Simulation summary

At the r2SCAN+rVV10 level, Ga4GeSb2Se (#121) shows an averaged Ga self-IFC of 129 N/m, an averaged Ge self-IFC of 169 N/m, an averaged Sb self-IFC of 166 N/m and an averaged Se self-IFC of 101 N/m.
At the r²SCAN level, LaZrO2N (Pnma) shows an averaged La self-IFC of 160 N/m, an averaged Zr self-IFC of 307 N/m, an averaged O self-IFC of 157 N/m and an averaged N self-IFC of 176 N/m.